At the r²SCAN+rVV10 level, orthorhombic C₇H₆BrNO (P2₁2₁2₁, no. 19) shows an electron effective mass m_n* (density of states) of 9.2 m_0, a N_c at room temperature of 7e+20 cm^-3, an energy of the next conduction band above the lowest one of 0.00 eV, a hole effective mass m_p* of 2.2 m_0, a valence band DOS mass of 3.5 m_0 and a valence-band effective DOS at room temperature of 1.6e+20 cm^-3.

According to r2SCAN, rhombohedral NaLi₂SbCl₆ (R3, no. 146) has an electron effective mass m_n* (density of states) of 1.4 m_0, a N_c at room temperature of 4.1e+19 cm^-3, an energy of the next conduction band above the lowest one of 0.37 eV, a hole effective mass m_p* of 6.3 m_0, a valence band DOS mass of 18 m_0 and a valence-band effective DOS at room temperature of 1.9e+21 cm^-3.

According to r²SCAN+rVV10, rhombohedral C₁₂H₂₄INaO₆ (R-3, no. 148) has an electron effective mass m_n* (density of states) of 1.0 m_0, a N_c at room temperature of 2.5e+19 cm^-3, an energy of the next conduction band above the lowest one of 0.24 eV, a hole effective mass m_p* of 24 m_0, a valence band DOS mass of 21 m_0 and a valence-band effective DOS at room temperature of 2.4e+21 cm^-3.

According to r²SCAN+rVV10, rhombohedral PbIn₂SnCl₆ (R3, no. 146) has an electron effective mass m_n* (density of states) of 3.2 m_0, a N_c at room temperature of 1.5e+20 cm^-3, an energy of the next conduction band above the lowest one of 0.04 eV, a hole effective mass m_p* of 4.1 m_0, a valence band DOS mass of 4.0 m_0 and a valence-band effective DOS at room temperature of 2e+20 cm^-3.

At the r2SCAN level, triclinic Na₂HPO₄·H₂O (P-1, no. 2) shows an electron effective mass m_n* (density of states) of 0.51 m_0, a N_c at room temperature of 9e+18 cm^-3, an energy of the next conduction band above the lowest one of 2.92 eV, a hole effective mass m_p* of 34 m_0, a valence band DOS mass of 25 m_0 and a valence-band effective DOS at room temperature of 3.2e+21 cm^-3.

At the r2SCAN level, trigonal Sc₄In₂O₉ (P-3c1, no. 165) shows an electron effective mass m_n* (density of states) of 0.52 m_0, a N_c at room temperature of 9.4e+18 cm^-3, an energy of the next conduction band above the lowest one of 0.46 eV, a hole effective mass m_p* of 4.0 m_0, a valence band DOS mass of 8.7 m_0 and a valence-band effective DOS at room temperature of 6.4e+20 cm^-3.

At the r²SCAN+U level, rhombohedral MnGe(SO₄)₃ (R3c, no. 161) shows an electron effective mass m_n* (density of states) of 0.47 m_0, a N_c at room temperature of 8.2e+18 cm^-3, a CB1–CB2 separation within the CBM spin channel of 2.76 eV, a valence band DOS mass of 29 m_0, a valence-band effective DOS at room temperature of 3.9e+21 cm^-3 and an energy separation to the next valence band of the same spin of 0.00 eV.

According to r2SCAN, trigonal CaVSbO₆ (P-31c, no. 163) has an electron effective mass m_n* (density of states) of 2.0 m_0, a N_c at room temperature of 6.8e+19 cm^-3, an energy of the next conduction band above the lowest one of 0.00 eV, a hole effective mass m_p* of 5.3 m_0, a valence band DOS mass of 19 m_0 and a valence-band effective DOS at room temperature of 2.1e+21 cm^-3.

According to r2SCAN, triclinic CsTa₂(P₃O₁₀)(PO₄)₂ (P-1, no. 2) has an electron effective mass m_n* (density of states) of 5.0 m_0, a N_c at room temperature of 2.8e+20 cm^-3, an energy of the next conduction band above the lowest one of 0.02 eV, a valence band DOS mass of 19 m_0, a valence-band effective DOS at room temperature of 2.1e+21 cm^-3 and a splitting of the top two valence bands of 0.02 eV.

At the r²SCAN+rVV10 level, monoclinic C₅H₆OS (P2₁/c, no. 14) shows an electron effective mass m_n* (density of states) of 4.2 m_0, a N_c at room temperature of 2.2e+20 cm^-3, an energy of the next conduction band above the lowest one of 0.00 eV, a hole effective mass m_p* of 14 m_0, a valence band DOS mass of 11 m_0 and a valence-band effective DOS at room temperature of 9.6e+20 cm^-3.

At the r2SCAN level, rhombohedral Pu₃PN₃ (R-3, no. 148) shows an electron effective mass m_n* (density of states) of 1.4 m_0, a N_c at room temperature of 4.4e+19 cm^-3, a CB1–CB2 separation within the CBM spin channel of 0.17 eV, a separation between E_c↑ and E_c↓ of 0.78 eV, a hole effective mass m_p* of 4.5 m_0 and a valence band DOS mass of 2.4 m_0.

According to r2SCAN, orthorhombic RbNaMo₃O₁₀ (Pnma, no. 62) has an electron effective mass m_n* (density of states) of 12 m_0, a N_c at room temperature of 1e+21 cm^-3, an energy of the next conduction band above the lowest one of 0.00 eV, a hole effective mass m_p* of 7.8 m_0, a valence band DOS mass of 7.8 m_0 and a valence-band effective DOS at room temperature of 5.5e+20 cm^-3.